crystal, space group, case, theory, remark, result
SnRu4Ge3, R3, -, r²SCAN, -, mass per unit volume 10.21 g/cm^3; formation energy ΔE_cp relative to the most competing phases 63 meV/atom; cohesive energy 5.18 eV atom⁻¹
NpLaN3, Pnma, -, r²SCAN, -, "maximum spin moment within an atomic sphere 1.13 Bohr magnetons; mean spin-splitting energy over the uppermost 1 eV of the occupied bands 0.019 eV; average spin splitting within 1 eV above the conduction band minimum 0.016 eV; altermagnetic stabilisation energy, min E_other − min E_AM 6.9 meV per magnetic atom"
Nb4SnBa6O18, R-3m, "N dopant on an O site (NO), Wyckoff position 18h (0.16, 0.84, 0.69), at the chemical potential limit most favourable to the defect", r²SCAN with HSE06 band edges, -, defect formation energy at the valence band maximum (q = 0) 2.93 eV; defect formation energy at the valence band maximum (q = -1) 4.60 eV
zincblende GaP, -, Si dopant on a Ga site adjacent to an O dopant on a P site (SiGa–OP), r²SCAN, O_P–Si_Ga(-2) has rearranged away from the named sites, (2-/0) defect level above the top of the valence band 1.61 eV